Calculated properties

## V₂Zn₃O₈ (space group P1̄), at 15 GPa
DFT-PBEsol results
lowest zone-center optical phonon frequency (negative if imaginary): 30.93 cm^-1

## Ru2Si (space group Fm-3m), at 12 GPa
DFT (LDA) results
lowest zone-center optical phonon frequency (negative if imaginary): 216.3 cm^-1

## In₂CdTi₂Zr (space group I4/mmm), at the lattice parameters of ZrTi₂ZnIn₂
DFT-PBEsol results
lowest zone-center optical phonon frequency (negative if imaginary): 85.03 cm^-1

## SnIn₂MgAs₄ (space group I4̄2m), +1.5% biaxial strain parallel to (001), zero out-of-plane strain
DFT-PBEsol results
lowest zone-center optical phonon frequency (negative if imaginary): 56.92 cm^-1

## InCuAg₂ (space group I4/mmm), at the lattice parameters of Pd₂CuIn
DFT-HSE06 results
lowest zone-center optical phonon frequency (negative if imaginary): 126.0 cm^-1

## Ta5Al (space group Cmmm)
MACE-MPA-0 (machine-learned potential) results
lowest zone-center optical phonon frequency (negative if imaginary): 60.76 cm^-1

## CoTi₃ (space group Immm), +4.5% [100]/[001] shear strain
MEAM (force field) results
remark: doubtful: it relaxed to a cell whose proportions differ from the given one's by over 8%
lowest zone-center optical phonon frequency (negative if imaginary): 120.9 cm^-1

## Ga₂Al₃PBi₄ (space group R3m)
SevenNet-0 (machine-learned potential) results
lowest zone-center optical phonon frequency (negative if imaginary): 23.97 cm^-1

## Al₂Ga₂AsSb₃ (space group R3m)
DFT-PBEsol results
lowest zone-center optical phonon frequency (negative if imaginary): 37.92 cm^-1

## YAgTe₂ (space group R3m)
r²SCAN+D3(BJ) results
lowest zone-center optical phonon frequency (negative if imaginary): 21.64 cm^-1

## RhMoZr₂ (space group Fm3̄m)
DFT-PBEsol results
lowest zone-center optical phonon frequency (negative if imaginary): 174.6 cm^-1
electron-phonon coupling constant λ: 0.566
300 K electron mean free path: 8.540 nm

## Na₂AsF₅ (space group I4mm)
DFT-PBEsol results
lowest zone-center optical phonon frequency (negative if imaginary): -111.6 cm^-1
ε_∞ (isotropic average): 2.265
polarization-averaged long-wavelength refractive index: 1.505
extraordinary minus ordinary refractive index: -0.078